r2SCAN meta-GGA gives SnAg<sub>2</sub>BaS<sub>4</sub> (No. 23) a cell volume V of 406.4 Å³ and a number of atoms in the cell of 16. r2SCAN+U gives HfFeNiO<sub>5</sub> (No. 7) a unit-cell volume (64 atoms) of 711.7 Å³.